B2 PdCu(110) (Pm-3m, No. 221)
functional: PET-MAD, on structures that it relaxed and DFT didn't
remark: on (110), with the saddle 0.17 eV below the gas
activation energy for dissociative chemisorption of H2(g) (ML potential energies and geometries): 0.00 eV